## Bi2MgO6 (magnesium bismuthate) in #136, N on the O site, 4f (0.3, 0.3, 0), μi fixed by equilibrium with the decomposition products
r2SCAN with HSE06 band edges results
formation energy ΔEf with the Fermi level at the center of the bandgap: 4.84 eV

## phenacite-type trigermanium tetranitride, Si on the N site, 6h position, fractional coordinates 0.33, 0.3, 0.25, at the chemical potentials of the compound's decomposition products
r2SCAN with HSE06 band edges results
formation energy ΔEf with the Fermi level at the center of the bandgap: 5.76 eV

## beta-BaCu4S3, Mg on the Cu site, 8f site at (0, 0.5, 0.13), most favorable growth conditions for the defect
r2SCAN with HSE06 band edges results
remark: The perfect crystal gains by a distortion that a defect or a carrier set off in another calculation, so it is probably unstable at 0 K, and these numbers are for the undistorted form
formation energy ΔEf with the Fermi level at the center of the bandgap: 0.71 eV

## scheelite-type LuVO4 in I41/a, Sm on Lu's site, in the growth that favours it most
r2SCAN with HSE06 band edges results
remark: further charges may be stable
formation energy ΔEf with the Fermi level at the center of the bandgap: 0.34 eV